Simulation summary

At the r2SCAN level, MAB phase manganese aluminum boride shows a mean Mn on-site force constant of 214 N/m, a mean Al on-site force constant of 154 N/m and a mean B on-site force constant of 239 N/m.
At the r2SCAN level, hexagonal La3FeSiS7 (P63) shows a mean La on-site force constant of 113 N/m, a mean Fe on-site force constant of 35 N/m, a mean Si on-site force constant of 305 N/m and a mean S on-site force constant of 121 N/m.
According to r2SCAN, hexagonal strontium zinc oxysulfide (SrZnOS) (P63mc) has a mean Sr on-site force constant of 125 N/m, a mean Zn on-site force constant of 126 N/m, a mean O on-site force constant of 163 N/m and a mean S on-site force constant of 107 N/m.
At the r2SCAN level, monoclinic Sr3Pd2O6 (C2/c) shows a mean Sr on-site force constant of 117 N/m, a mean Pd on-site force constant of 457 N/m and a mean O on-site force constant of 169 N/m.
At the r2SCAN+U level, V2O3 (Iba2) shows a mean V on-site force constant of 292 N/m and a mean O on-site force constant of 212 N/m.
According to r2SCAN+U, NiAuF6 (R-3) has a mean Ni on-site force constant of 232 N/m, a mean Au on-site force constant of 626 N/m and a mean F on-site force constant of 128 N/m.
At the r2SCAN level, InGeNbO6 (P42nm) shows a mean In on-site force constant of 273 N/m, a mean Ge on-site force constant of 373 N/m, a mean Nb on-site force constant of 452 N/m and a mean O on-site force constant of 233 N/m.
According to r2SCAN, monoclinic ZnBeSe2 (Cm) has a mean Zn on-site force constant of 111 N/m, a mean Be on-site force constant of 110 N/m and a mean Se on-site force constant of 154 N/m.
According to r2SCAN, rhombohedral KLi6IrO6 (R-3m) has a mean K on-site force constant of 45 N/m, a mean Li on-site force constant of 96 N/m, a mean Ir on-site force constant of 647 N/m and a mean O on-site force constant of 188 N/m.
At the r2SCAN level, orthorhombic Ta3S2 (Aem2) shows a mean Ta on-site force constant of 269 N/m and a mean S on-site force constant of 197 N/m.
According to r2SCAN, alpha-strontium germanate has a mean Sr on-site force constant of 106 N/m, a mean Ge on-site force constant of 600 N/m and a mean O on-site force constant of 241 N/m.
At the r2SCAN level, orthorhombic Sr4TiRuO8 (Cmmm) shows a mean Sr on-site force constant of 109 N/m, a mean Ti on-site force constant of 297 N/m, a mean Ru on-site force constant of 539 N/m and a mean O on-site force constant of 160 N/m.
At the r2SCAN+U level, trigonal ScWMoO6 (P-31c) shows a mean Sc on-site force constant of 257 N/m, a mean W on-site force constant of 610 N/m, a mean Mo on-site force constant of 294 N/m and a mean O on-site force constant of 228 N/m.
At the r2SCAN level, PtF4 (Fdd2) shows a mean Pt on-site force constant of 767 N/m and a mean F on-site force constant of 181 N/m.
According to r2SCAN+U, rhombohedral CaMoF6 (R-3) has a mean Ca on-site force constant of 145 N/m, a mean Mo on-site force constant of 607 N/m and a mean F on-site force constant of 108 N/m.
At the r2SCAN level, BeCN2 (I-42d) shows a mean Be on-site force constant of 195 N/m, a mean C on-site force constant of 950 N/m and a mean N on-site force constant of 581 N/m.